{"compound": "monoclinic SnSi3CGe3", "space_group": "Cm", "method": "MACE-MPA-0 (machine-learned potential)", "volume of the unit cell [Å³]": 315.1, "number of atoms in the cell": 16}
{"compound": "MgZn3S4", "space_group": "P-4m2", "method": "PET-MAD-S 1.6 (machine-learned potential)", "volume of the unit cell [Å³]": 162.5, "number of formula units Z": 1}
{"compound": "orthorhombic Ti3GaC", "space_group": "Cmmm", "method": "r2SCAN", "volume of the unit cell [Å³]": 287.2, "number of atoms in the cell": 20}
{"compound": "monoclinic C4H8CrO5", "space_group": "C2/c", "method": "r²SCAN+U+rVV10", "volume of the unit cell (Z = 8) [Å³]": 1344}
{"compound": "orthorhombic SnSiGe2", "space_group": "Pmc21", "method": "PET-MAD-S 1.6 (machine-learned potential)", "volume of the unit cell [Å³]": 198.6, "number of formula units Z": 2}
{"compound": "monoclinic AgFeZr2F11", "space_group": "C2/m", "method": "PBE+U", "volume of the unit cell [Å³]": 468.3, "number of formula units Z": 2}
{"compound": "monoclinic CsKAgSb", "space_group": "P21/m", "method": "r²SCAN+rVV10", "volume of the unit cell (8 atoms) [Å³]": 294.3}
{"compound": "triclinic FeTiMo15S31", "space_group": "P1", "method": "r2SCAN", "volume of the unit cell [Å³]": 886.1, "number of formula units Z": 1}